First-principles data

Calculations on Mg2 Rh1 Sr1 [Cmcm] with r²SCAN yield a shear modulus G of 23.2 GPa, an elastic modulus (E) of 58.6 GPa, a Poisson ratio of 0.26, a density ρ of 4.06 g/cc, an incompressibility K of 39.9 GPa and an elastic anisotropy index Aᵁ of 0.47.
Calculations on CoGe [P63/mmc] with r²SCAN yield a shear modulus G of 65.2 GPa, an elastic modulus (E) of 174 GPa, a Poisson ratio of 0.33, a density ρ of 8.18 g/cc, an incompressibility K of 171 GPa and an elastic anisotropy index Aᵁ of 3.1. Experiment gives CoGe (Ni3Sn4 type, C2/m) a density of 8.24 g/cm³ (pycnometric).
Calculations on Al8 Cr4 Th1 [I4/mmm] with r²SCAN yield a shear modulus G of 84.7 GPa, an elastic modulus (E) of 198 GPa, a Poisson ratio of 0.17, a density ρ of 5.08 g/cc, an incompressibility K of 98.2 GPa and an elastic anisotropy index Aᵁ of 0.08.
Calculations on Al1 Rh4 Sc2 Zn1 [P4/mmm] with r²SCAN yield a shear modulus G of 79.0 GPa, an elastic modulus (E) of 206 GPa, a Poisson ratio of 0.30, a density ρ of 8.34 g/cc, an incompressibility K of 174 GPa and an elastic anisotropy index Aᵁ of 0.00.
With r2SCAN+rVV10, we obtain for Mg1 P1 S1 Sc1 [Pnma] a shear modulus G of 51 GPa and an elastic modulus (E) of 127 GPa.
Calculations on SrNiTi(PO4)3 [R3] with r2SCAN+U yield a shear modulus G of 50.7 GPa, an elastic modulus (E) of 115 GPa, a Poisson ratio of 0.13, a density ρ of 3.55 g/cc, an incompressibility K of 43.7 GPa and an elastic anisotropy index Aᵁ of 0.97.
Calculations on C$_{9}$H$_{7}$N$_{7}$ [Pc] with r2SCAN+rVV10 yield a shear modulus G of 7.2 GPa, an elastic modulus (E) of 19.2 GPa, a Poisson ratio of 0.33, a density ρ of 1.65 g/cc, an incompressibility K of 16.6 GPa and an elastic anisotropy index Aᵁ of 9.1.
Calculations on Ta3NbRu2 [Cmmm] with r²SCAN yield a shear modulus G of 109 GPa and an elastic modulus (E) of 284 GPa.
Calculations on Pd2 Sc3 [P4/mbm] with r²SCAN yield a shear modulus G of 16.5 GPa, an elastic modulus (E) of 46.9 GPa, a Poisson ratio of 0.42, a density ρ of 5.83 g/cc, an incompressibility K of 99.0 GPa and an elastic anisotropy index Aᵁ of 2.4.
Calculations on N2 Ti3 [Immm] with r²SCAN yield a shear modulus G of 132 GPa and an elastic modulus (E) of 330 GPa.
Calculations on Cu3 Ge1 Pt4 [I4/mmm] with r²SCAN yield a shear modulus G of 63 GPa and an elastic modulus (E) of 171 GPa.
Calculations on In1 Mg12 Sn3 [P4/mmm] with r²SCAN yield a shear modulus G of 26.7 GPa, an elastic modulus (E) of 67.4 GPa, a Poisson ratio of 0.26, a density ρ of 3.58 g/cc, an incompressibility K of 47.4 GPa and an elastic anisotropy index Aᵁ of 0.06.
Calculations on Al1 Sb1 Te1 Zn1 [R3m] with r²SCAN yield a shear modulus G of 29 GPa and an elastic modulus (E) of 73 GPa.
With r²SCAN, we obtain for Ir1 S1 Th2 [I4$_{1}$/amd] a shear modulus G of 42.5 GPa and an elastic modulus (E) of 112 GPa.
With r2SCAN+U, we obtain for FeAlF6 [P-31c] a shear modulus G of 55.8 GPa, an elastic modulus (E) of 128 GPa, a Poisson ratio of 0.14, a density ρ of 3.71 g/cc, an incompressibility K of 56.8 GPa and an elastic anisotropy index Aᵁ of 0.69.
With r²SCAN, we obtain for Al12 Ru1 [Im-3] a shear modulus G of 69.2 GPa, an elastic modulus (E) of 169 GPa, a Poisson ratio of 0.22, a density ρ of 3.39 g/cc, an incompressibility K of 101 GPa and an elastic anisotropy index Aᵁ of 0.06.